compound & symmetry & theory & number of electrons per f.u. not assigned to any atom \\
\hline
Bi$_{3}$In$_{3}$Y$_{10}$ & P$\bar{6}$2m, no. 189 & r²SCAN & 0.03 \\
Sc12Co6Al & Im-3 & r²SCAN & 1.08 \\
Ca$_{5}$In$_{2}$N$_{4}$ & Cmce, no. 64 & r²SCAN & 0.13 \\
Cu$_{2}$InSr$_{6}$ & Immm, no. 71 & r²SCAN & 0.88 \\